Computed values

DFT (r2SCAN) predicts that Ir2MgSc [Fm-3m] has an elastic shear modulus of 81.0 GPa, a tensile modulus of 210 GPa, a Poisson's ratio of 0.29, a mass density of 12 g/cm^3, a B of 169 GPa and a universal anisotropy index A^U of 0.15. DFT (r2SCAN) predicts that ZnAu3 [Pm-3m] has a formation energy of -0.12 eV atom⁻¹. WC predicts that Sr3As2 (strontium arsenide) [P-3m1] (remark: doubtful: it relaxed to a cell whose proportions differ from the given one's by over 8%) has a lowest optical phonon frequency at Γ (imaginary shown as negative) of 84.35 cm^-1. DFT (r2SCAN) gives ZnSrOTe [Pnma] a mh* (∥ b) of 0.18 m₀, a mh* along c of 1.6 m₀ and a mh* (∥ a) of 2.0 m₀. DFT (r2SCAN) predicts that AgPt2Mg3 [Cmmm] has a DOS at the Fermi level (SOC included) of 0.28 per eV per atom. PBEsol+D3 predicts that SnTl2Te [I-42d] has a mean atomic volume of 36.8 Å³ per atom. r²SCAN+rVV10 gives Pb2TlKBr6 [R3] an in-plane electron effective mass m*ab of 0.84 m₀ and an electron effective mass along c of 1.1 m₀. r²SCAN+rVV10 gives Pnma Ir3Si4(100) with a P6_3/mmc Zn(0001) overlayer a work of separation of 1.96 J m⁻², a minimum distance across the interface d_min of 2.51 Å and a contact potential difference Φ(Zn) − Φ(Ir3Si4) of -0.587 eV.